Computed values

compound  space group  method  result
TaSiAs  No. 129  PBEsol  phonon-limited resistivity along the most conductive direction at 300 K 34.33 μΩ-cm; maximum-to-minimum directional resistivity ratio 1.16; ρph(77 K) from Ziman's resistivity formula 5.20 μΩ-cm; temperature coefficient of the phonon-limited resistivity at 300 K 0.38 % per K; electron momentum relaxation time at 300 K (Drude model) 17.7 fs; PBEsol plasma energy 2.71 eV
IrLaSi2  No. 63  r2SCAN  phonon-limited resistivity along the most conductive direction at 300 K 21.69 μΩ-cm; maximum-to-minimum directional resistivity ratio 4.89; r2SCAN electron-phonon resistivity at 77 K in the Ziman approximation 4.92 μΩ-cm; r2SCAN relative temperature coefficient of the electron-phonon resistivity, d(ln ρ)/dT, at 300 K 0.371 % per K; τ_Drude (300 K, r2SCAN) 7.0 fs; r2SCAN plasma frequency 4.67 eV
ScTi2N3  P-3m1  PBEsol  phonon-limited resistivity along the most conductive direction at 300 K 19.33 μΩ-cm; maximum-to-minimum directional resistivity ratio 1.42; ρph(77 K) from Ziman's resistivity formula 1.21 μΩ-cm; temperature coefficient of the phonon-limited resistivity at 300 K 0.47 % per K; electron momentum relaxation time at 300 K (Drude model) 8.1 fs; PBEsol plasma energy 5.31 eV
ScRh2In  Fm-3m  PBEsol  phonon-limited resistivity along the most conductive direction at 300 K 9.02 μΩ-cm; maximum-to-minimum directional resistivity ratio 1.00; ρph(77 K) from Ziman's resistivity formula 1.36 μΩ-cm; temperature coefficient of the phonon-limited resistivity at 300 K 0.36 % per K; electron momentum relaxation time at 300 K (Drude model) 57.3 fs; PBEsol plasma energy 3.08 eV